Within PET-OMAD-S (machine-learned potential), Ba2 O6 Se1 Sr1 [Fm-3m] is found to have a unit-cell volume of 580.4 Å³, a number of atoms in the cell of 40 and a volume per atom of 14.51 Å³. Within PBEsol, Au1 Ba1 F1 Se1 [P4/nmm] is found to have a cell volume V of 169.4 Å³ and a number of atoms in the cell of 8. Within PBE, the scandium aluminum oxide ScAlO3 [I4/mcm] is found to have a volume of the conventional unit cell of 191.1 Å³ and a number of atoms in the cell of 20. Within r2SCAN, the strontium aluminum nitride Sr3AlN3 [P2_1/c] is found to have a cell volume (28 atoms) of 476.6 Å³ and a volume per atom of 17.02 Å³. Within PET-MAD-S 1.6 (machine-learned potential), intermetallic AgCu2In [F-43m] is found to have a unit cell volume of 246.6 Å³ and a number of formula units Z of 4. K2AuBr4 [P4/mmm] was studied in r2SCAN, where its volume of the unit cell (Z = 1) equals 239.5 Å³. Within PBEsol, Y2Zn2In [P4/mbm] is found to have a unit cell volume (10 atoms) of 219.2 Å³ and a volume per atom of 21.92 Å³. Mo [Im-3m] was studied in EAM (force field), where its volume of the conventional unit cell (2 atoms) equals 31.26 Å³. Within r2SCAN, Cr1 Hf1 N4 V1 Zr1 [Pmm2] is found to have a conventional cell volume (8 atoms) of 84.66 Å³ and a volume per atom of 10.58 Å³. HfNb2TaC4 [Pmmm] was studied in PBEsol, where its cell volume equals 90.09 Å³ and its number of formula units Z equals 1. the calcium silver aluminum germanide Ca2Ag3AlGe4 [P-4m2] was studied in r2SCAN, where its unit cell volume equals 203.0 Å³, its number of atoms in the cell equals 10 and its volume per atom equals 20.30 Å³. Within PET-OMAD-S (machine-learned potential), intermetallic RbAu [Pm-3m] is found to have a conventional cell volume of 65.58 Å³ and a number of formula units Z of 1. Within r2SCAN, the praseodymium gallium oxide PrGaO3 [Imma] is found to have a volume of the conventional unit cell of 233.0 Å³, a number of formula units Z of 4 and a volume per atom of 11.65 Å³. Within rev-vdW-DF2, the magnesium tin oxide MgSnO2 [Pm] is found to have a unit cell volume (Z = 1) of 61.72 Å³. intermetallic La3AgZn [Cmcm] was studied in r2SCAN, where its unit-cell volume equals 589.2 Å³, its number of formula units Z equals 4 and its volume per atom equals 29.46 Å³. the gallium tin carbide Ga4SnC4 [P6_3mc] was studied in r2SCAN, where its cell volume equals 237.4 Å³ and its number of formula units Z equals 2.